DFT (r2SCAN) run on HfTaC in P3m1, trigonal finished: cell volume V = 44.73 Å³, number of atoms in the cell = 3, volume per atom = 14.91 Å³
r2SCANh run on CuGePS in R3m, rhombohedral finished: unit cell volume (hexagonal axes) = 223.8 Å³, number of formula units Z = 3
DFT (PBE) run on InGaO3 in R32 finished: unit cell volume (hexagonal axes, Z = 6) = 348.1 Å³
rigid-ion Morse (force field) run on ZrTiO4 in C2/m finished: conventional cell volume (24 atoms) = 308.1 Å³
SevenNet-0 (machine-learned potential) run on MgPdO2 in R-3m finished: unit cell volume (hexagonal axes, 12 atoms) = 130.8 Å³, volume per atom = 10.90 Å³
vdW-DF-C09 run on NaY2Zn8In in Pmm2, orthorhombic finished: unit cell volume (Z = 1) = 216.4 Å³
DFT (r2SCAN) run on RhTiVO6 in P-421m, tetragonal finished: unit cell volume (Z = 2) = 185.0 Å³
DFT (LDA) run on MnTi2Ta17Nb4S16 in Pm, monoclinic finished: cell volume (40 atoms) = 686.0 Å³
r2SCAN+rVV10 run on Cr2WSe5 in P-3, trigonal finished: unit-cell volume = 1318 Å³, number of atoms in the cell = 64, volume per atom = 20.59 Å³
PBE0-1/3+SOC run on In2GaAsSb2 in P3m1, trigonal finished: volume of the conventional unit cell = 362.6 Å³, number of atoms in the cell = 12, volume per atom = 30.21 Å³
DFT (r2SCAN) run on La2AcRhO7 in Cmcm, orthorhombic finished: volume of the unit cell = 651.6 Å³, number of atoms in the cell = 44
DFT (PBEsol) run on K2NiF4-type strontium orthotitanate finished: volume of the conventional unit cell (14 atoms) = 187.2 Å³
DFT (LDA) run on SnSi5 in P3m1, trigonal finished: unit cell volume (6 atoms) = 129.2 Å³
DFT (PBE) run on TiNiZn2 in Fm-3m, cubic finished: unit-cell volume (16 atoms) = 217.4 Å³, volume per atom = 13.59 Å³
DFT (PBEsol) run on HfCu2In in Fm-3m, cubic finished: conventional cell volume (Z = 4) = 251.7 Å³
DFT (r2SCAN) run on Y3C2 in P-3m1, trigonal finished: unit cell volume (Z = 1) = 106.4 Å³, volume per atom = 21.29 Å³
r2SCAN+rVV10 run on LiBaAgSe2 in P3m1, trigonal finished: unit-cell volume = 129.0 Å³, number of atoms in the cell = 5, volume per atom = 25.80 Å³
DFT (PBEsol) run on KLuSn2O6 in P4/mmm, tetragonal finished: cell volume = 128.9 Å³, number of atoms in the cell = 10
r2SCAN+rVV10 run on NiCo3S4 in Cm, monoclinic finished: volume of the unit cell = 455.7 Å³, number of formula units Z = 4
DFT (PBEsol) run on HfZr3O in Pm-3m, cubic finished: unit cell volume = 90.26 Å³, number of formula units Z = 1
DFT (PBEsol) run on Pd2BiSb in P-6m2, hexagonal finished: volume of the conventional unit cell (Z = 1) = 84.68 Å³
DFT (PBE) run on CuFeSe2 in P3m1 finished: cell volume (4 atoms) = 86.20 Å³
hybrid DFT (HSE06) run on BaIn6Al2 in P4/mmm finished: unit-cell volume (Z = 1) = 241.4 Å³, volume per atom = 26.83 Å³
DFT (r2SCAN) run on Pr2Sn2O5S2 in I4/mmm, tetragonal finished: unit cell volume (Z = 2) = 379.3 Å³, volume per atom = 17.24 Å³